Computed values

BaCa2F6 (C2/m, No. 12) was studied in r²SCAN (remark: without LO-TO splitting), where its maximum zone-center phonon frequency (no LO-TO splitting) equals 406 cm-1.

AlBNP (P3m1, No. 156) (uniaxial strain ε = -2% along [1-100]) was studied in r²SCAN, where its ΔE vs. the undeformed cell equals 5.492 meV atom⁻¹ and its σ (uniaxial, tension positive) equals -7.541 GPa.

GeSi5C2 (Pmm2, No. 25) (uniaxial strain ε = +3.6% along [100]) was studied in GFN1-xTB (tight binding), where its atomic volume equals 16.4 Å³/atom.

SnGe5 (Imm2, No. 44) ((010) biaxial strain, ε = +3%) was studied in PET-MAD-S 1.6 (machine-learned potential), where its ΔE vs. the undeformed cell equals 15.09 meV atom⁻¹ and its average of the two in-plane principal stresses (tension taken as positive) equals 3.205 GPa.

Hf2Si on Si(110), with segregated Sc was studied in r²SCAN, where its specific interfacial energy equals 0.55 J m-2.

Within r²SCAN, Sc4Co3Au (P4/mmm, No. 123) (remark: metallic, and in good metals electrons carry most of the heat) is found to have a Pugh ratio (K/G) of 1.73, a P-wave velocity VP of 5.18 km s⁻¹, a sound velocity vT (shear mode) of 2.96 km s⁻¹, a Debye-averaged speed of sound of 3.29 km s⁻¹, a Debye characteristic temperature of 383 K and a minimum lattice contribution to the thermal conductivity of 0.95 W m-1 K-1.

KPb2TiBr8 (P-1, No. 2) was studied in r2SCAN+U+rVV10, where its Js equals 0.031 T.

KBa2NpS5 (Immm) was studied in r2SCAN+rVV10 shifted to the HSE06 gap, where its calculated blueshift of the absorption onset from the bandgap equals 0.26 eV, its direct optical absorption onset E_onset at 10 μm⁻¹ equals 2.27 eV, its α_dir(589 nm) equals 9.0 per μm and its η_max of an ideal 0.5 μm thick solar cell (direct transitions only) equals 24.6 %.

Within r2SCAN with HSE06 band edges, interstitial H in Mg2GeS4 (Pnma) is found to have a transition level (+/-) above Ev of 2.29 eV and a transition level (+/-) below Ec of 1.20 eV.

HfSnPtSe6 (R3, No. 146) ((0001) biaxial strain, ε = +2.4%) was studied in r2SCAN+D3(BJ), where its lowest zone-centre optic mode frequency (negative when imaginary) equals 39.49 cm-1.

Within r²SCAN, Sr2MgPd4Al3 (P-4m2, No. 115) is found to have a G of 24.0 GPa, a Young's modulus of 65.4 GPa, a Poisson coefficient of 0.36, a theoretical density of 5.71 g/cm3, a bulk modulus B of 78.6 GPa and an elastic anisotropy index Aᵁ of 0.44.

Na3Ca4(PO4)3(TeO3) (P63) was studied in r²SCAN, where its calculated lowest direct bandgap including spin-orbit interaction equals 5.26 eV.

The (010) surface plane of NbRhNi (Amm2, No. 38) (5.4 Å thick layer) was studied in HSE06 (remark: doubtful: it includes the strain energy of another functional's geometry), where its surface formation energy equals 2.72 J m-2.

Within rVV10, a free-standing 2D crystal of Mo2S3Te (P2/m, No. 10) (number of layers: 3) is found to have a cleavage energy Ecl of 0.49 J m-2.

Na3ScCl6 (P1, No. 1) was studied in r2SCAN+rVV10, where its bulk modulus equals 22 GPa.

Within HSE06, Zn2OS (I-42d, No. 122) is found to have a calculated direct band gap of 2.56 eV.

polar orthorhombic hafnia-structured ZrO2(100) covered by Fe(110) was studied in r2SCAN+rVV10 (remark: this method failed a lab check: a work of adhesion's change between two substrates), where its work of separation equals 1.92 J m-2, its Wad (capped at 2γ_metal) equals 1.92 J m-2 and its equilibrium wetting angle θeq equals 109 °. As measured, Fe on ZrO2 has a work of adhesion of 1.37 J/m² (liquid metal, in Ar + H2, sessile drop contact angle).

Hf2MnIr2NiAl2 (P-4m2, No. 115) was studied in r²SCAN, where its elastic constant C33 equals 284.9 GPa, its elastic constant C44 equals 101.5 GPa, its polycrystalline Poisson's ratio ν (Hill average) equals 0.316, its vL (polycrystal) equals 5.005 km s⁻¹, its transverse elastic wave velocity in the polycrystal equals 2.595 km s⁻¹ and its θD from elastic constants equals 352.7 K.

CoBiS (Pmn21, No. 31) ((010) biaxial strain, ε = +2.25%) was studied in PBEsol, where its DOS near EF (about ±0.2 eV) equals 0.460 states/eV per atom, its ΔE vs. the undeformed cell equals 10.07 meV atom⁻¹ and its average of the two in-plane principal stresses (tension taken as positive) equals 3.990 GPa.

The (010) surface plane of Cs4IrO4 (C2/m, No. 12) (6.7 Å thick layer) was studied in SevenNet-0 (machine-learned potential), where its surface formation energy equals 0.19 J m-2.

La2RhPdP2 (P-6m2, No. 187) was studied in r²SCAN, where its elastic modulus c11 equals 196 GPa, its elastic modulus c12 equals 123 GPa, its elastic modulus c13 equals 63.5 GPa, its elastic modulus c33 equals 165 GPa and its elastic modulus c44 equals 38.9 GPa.

Pd3Zn (Pm-3m, No. 221) ((001) biaxial strain, ε = -0.75%) was studied in r2SCAN-L, where its calculated band-gap energy equals 0.00 eV.

Within r²SCAN, KNa2LiH4 (Cmcm) is found to have an energy above the hull (EAH) of 18 meV atom⁻¹, an E_coh of 2.06 eV/atom and a theoretical density of 1.35 g/cm3.

ScPd6Al (P4/mmm) was studied in r²SCAN, where its unscreened Drude ħω_p equals 4.24 eV, its solar energy absorption of an opaque layer equals 41 %, its visible light transmittance of a 10 nm film equals 14 %, its hyperbolic bandwidth equals 0.00 eV and its mean imaginary dielectric constant ε₂ due to interband transitions at wavelengths of 800 to 2500 nm equals 32.

Interstitial Sn (Sn_i) in strontium tin oxide (Cmcm, No. 63) was studied in r2SCAN with HSE06 band edges (remark: further charges may be stable), where its transition level (4+/2+) above Ev equals 1.86 eV, its transition level (4+/2+) below Ec equals 2.27 eV, its transition level (2+/0) above Ev equals 3.92 eV and its transition level (2+/0) below Ec equals 0.21 eV.

Within PBEsol, a neutral Cr-on-Al antisite (CrAl) (next to 8 Al, 2 Cr and 2 Ti) in TiCrAl6 (P4/mmm, No. 123) (32-site supercell) is found to have a mean radial shift ⟨Δr⟩ of the defect's first neighbours (negative if inward) of -0.047 angstrom and a maximum host-atom displacement of 0.137 angstrom.

Within r2SCAN+rVV10 and r2SCAN, In2TeS2 (I41md) (remark: signs depend on the cell's orientation) is found to have a piezoelectric charge constant (d15) of -7.9 pC/N, a piezoelectric charge constant (d31) of -4.8 pC/N and a piezoelectric charge constant (d33) of 8.4 pC/N.

BaCr(PO4)2 (P-3, No. 147) was studied in HSE06, where its calculated band-gap energy equals 2.00 eV.

Na2Ag2NpSe4 (C2/m, No. 12) was studied in r²SCAN, where its hole mass along the b-axis equals 0.37 m0, its effective hole mass 17° away from the [10−1] direction equals 2.5 m0 and its effective hole mass 23° away from the [101] direction equals 5.0 m0.

Within r2SCAN+rVV10, C14H32B2MnO18 (P-1, No. 2) is found to have a n(Mn 3d) per atom summed over filled states of 5.2, a Mn 3d-band center vs. VBM (occupied states) of -1.56 eV, a n(H 1s) per atom summed over filled states of 0.4, a H 1s-band center vs. VBM (occupied states) of -8.24 eV, a n(B 2p) per atom summed over filled states of 1.2 and a B 2p-band center vs. VBM (occupied states) of -6.26 eV.

Within r²SCAN, Hf3Ru4Sb (R-3m) is found to have a plasma energy ħω_p of 2.13 eV, an RMS Fermi velocity of 2.50 ×10⁵ m/s, a ρ0λ product of 30.4 ×10⁻¹⁶ Ω m², a lowest free-carrier plasma energy of 2.08 eV, a Drude plasma energy (maximum over directions) of 2.23 eV and a ρ0λ along the best axis of 25.5 ×10⁻¹⁶ Ω m².

Within r²SCAN, Ca2Mg12Ga7 (P-3, No. 147) is found to have an orbital-resolved DOS at EF for Ca 3d (eV⁻¹ per Ca atom) of 0.31, an orbital-resolved DOS at EF for Ga 4s (eV⁻¹ per Ga atom) of 0.034 and an orbital-resolved DOS at EF for Ga 4p (eV⁻¹ per Ga atom) of 0.71.